First-principles data

When cubic Co$_{2}$H [#224] (element: H) is calculated with PBEsol, harmonic, the ratio of upper to lower edge frequency of the lowest phonon band gap (PBEsol, 1 if no gap) is 4.22, the zero-point vibrational energy calculated with PBEsol is 114.7 meV per atom, the vibrational entropy at 298 K (PBEsol) is 68.1 J/(mol K), the constant-volume heat capacity at 298 K (PBEsol, harmonic approximation) is 48.3 J/(mol K), the H-projected mean phonon frequency from PBEsol is 1514 1/cm and the single-axis r.m.s. vibration amplitude of hydrogen at 298 K calculated with the PBEsol functional is 0.137 Å. We ran PBEsol, harmonic on BaSmNi2O5 [P4/mmm] and found that its ratio of upper to lower edge frequency of the lowest phonon band gap (PBEsol, 1 if no gap) is 1, its zero-point vibrational energy calculated with PBEsol is 53.0 meV per atom and its vibrational entropy at 298 K (PBEsol) is 204.3 J/(mol K). We ran PBEsol, harmonic on monoclinic Si$_{3}$O$_{4}$NF [#8] and found that its ratio of upper to lower edge frequency of the lowest phonon band gap (PBEsol, 1 if no gap) is 1.03, its zero-point vibrational energy calculated with PBEsol is 99.9 meV per atom and its vibrational entropy at 298 K (PBEsol) is 134.1 J/(mol K). When monoclinic BiNaO$_{2}$ [#15] (element: Na) is calculated with PBEsol, harmonic, the ratio of upper to lower edge frequency of the lowest phonon band gap (PBEsol, 1 if no gap) is 1.15, the zero-point vibrational energy calculated with PBEsol is 42.7 meV per atom, the vibrational entropy at 298 K (PBEsol) is 118.4 J/(mol K), the constant-volume heat capacity at 298 K (PBEsol, harmonic approximation) is 88.0 J/(mol K) and the Na-projected mean phonon frequency from PBEsol is 171 1/cm. We ran PBEsol, harmonic on tetragonal MoTi$_{2}$Ge$_{2}$ [#127] (element: Ge) and found that its ratio of upper to lower edge frequency of the lowest phonon band gap (PBEsol, 1 if no gap) is 1, its zero-point vibrational energy calculated with PBEsol is 39.7 meV per atom, its vibrational entropy at 298 K (PBEsol) is 136.0 J/(mol K), its Ge-projected mean phonon frequency from PBEsol is 214 1/cm, its PBEsol average force constant of germanium is 220 N/m and its single-axis r.m.s. vibration amplitude of germanium at 0 K calculated with the PBEsol functional is 0.0355 Å. We ran PBEsol, harmonic on CsRbSe [P4/nmm] and found that its ratio of upper to lower edge frequency of the lowest phonon band gap (PBEsol, 1 if no gap) is 1.07, its zero-point vibrational energy calculated with PBEsol is 12.8 meV per atom, its vibrational entropy at 298 K (PBEsol) is 163.8 J/(mol K) and its constant-volume heat capacity at 298 K (PBEsol, harmonic approximation) is 74.1 J/(mol K). We ran PBEsol, harmonic on NaRu3P3 [I4/mmm] (element: Ru) and found that its ratio of upper to lower edge frequency of the lowest phonon band gap (PBEsol, 1 if no gap) is 1.23, its zero-point vibrational energy calculated with PBEsol is 48.7 meV per atom, its vibrational entropy at 298 K (PBEsol) is 166.6 J/(mol K), its constant-volume heat capacity at 298 K (PBEsol, harmonic approximation) is 150.5 J/(mol K), its Ru-projected mean phonon frequency from PBEsol is 203 1/cm and its single-axis r.m.s. vibration amplitude of ruthenium at 298 K calculated with the PBEsol functional is 0.065 Å. When trigonal Al$_{3}$Pt$_{2}$ [#164] is calculated with PBEsol, harmonic, the ratio of upper to lower edge frequency of the lowest phonon band gap (PBEsol, 1 if no gap) is 1.06, the zero-point vibrational energy calculated with PBEsol is 39.0 meV per atom and the vibrational entropy at 298 K (PBEsol) is 147.0 J/(mol K).